Computed values

Crystal	Symmetry	Theory	Result
CuRh	P4/mmm	PBEsol	vL (polycrystal) 5.296 km/s; speed of sound (shear waves, polycrystal) 2.439 km/s; Debye temperature derived from elastic moduli 351.5 K
Sb2SiO5	Cmc21, no. 36	r²SCAN	volume 13.7 Å3/atom